DFT results

crystal, symmetry, functional, result
B2NAs, P3m1, DFT-PBEsol, unit cell volume (4 atoms) 38.48 Å³; volume per atom 9.621 Å³
Co4Ga3Ge, R3, DFT (r2SCAN), "unit cell volume (hexagonal axes, 24 atoms) 292.1 Å³"